Simulation summary

Within PET-OMat-S (machine-learned potential), NbTa2PO10 (Cm, no. 8) is found to have a unit cell volume of 333.7 Å³ and a number of atoms in the cell of 28.

the Sc-Pd-Au compound ScPd4Au5 (P-1, no. 2) was studied in MACE-MPA-0 (machine-learned potential), where its unit cell volume equals 170.3 Å³ and its number of atoms in the cell equals 10.

Within HSE06, Sn2Si3C4Ge (R3m, no. 160) is found to have a unit cell volume (hexagonal axes, 30 atoms) of 431.3 Å³.

ThCoGa (P-62m) was studied in r²SCAN, where its unit cell volume equals 166.8 Å³, its number of atoms in the cell equals 9 and its volume per atom equals 18.53 Å³.